[r2SCAN] Ni4Ca3Si4 (Immm): calcium 3d density of states at the Fermi energy per eV per calcium atom = 0.27, nickel 3d density of states at the Fermi energy per eV per nickel atom = 0.49, silicon 3p density of states at the Fermi energy per eV per silicon atom = 0.42
[r2SCAN] ZrSi2O6 (C2/c): average volume per atom = 12.8 Å³ per atom